Simulation summary

monoclinic Al2Be3C3(40-1) surface in Cm | r2SCAN | specific surface energy 1.36 J m⁻²
monoclinic BiPt2KFr3Sb3(001) surface in P21/m | r2SCAN+rVV10 | VBM depth below vacuum 2.34 eV
KAgMnBr4 in P21/m | r2SCAN+U+rVV10 | V_zz(K) -0.87 ×10²¹ V/m² | EFG asymmetry parameter η at the K site 0.52 | modulus of the potassium nuclear quadrupole coupling e²Qq/h 1.27 MHz | max. NQR freq. (K) 0.665 MHz | V_zz(Ag) -5.20 ×10²¹ V/m² | EFG asymmetry parameter η at the Ag site 0.96
rhombohedral Ti2ZnMgO6 in R3 | rigid-ion Morse (force field) | Debye temperature (elastic) 626.4 K
orthorhombic RhAg2Ir4 in Cmcm | r2SCAN | average DOS within approximately ±0.4 eV of the Fermi level 1.000 states/eV per atom | ΔH_mix relative to Ir4Rh3 (I4/mmm) and Ir4Ag3 (I4/mmm) 120.4 meV atom⁻¹
monoclinic Sn2InBa8 in C2/m | r2SCAN | bulk modulus 16 GPa
amorphous Ta52Hf48 oxide | r2SCAN+rVV10 (remark: a learned potential made the glass) | site-averaged Hf Born charge 5.20 e | site-averaged O Born charge -2.49 e | site-averaged Ta Born charge 6.02 e
monoclinic GaCo2Fe8 in C2/m | r2SCAN + spin-orbit coupling | hardness parameter κ 0.22 | spin contribution to the magnetization 2.24 T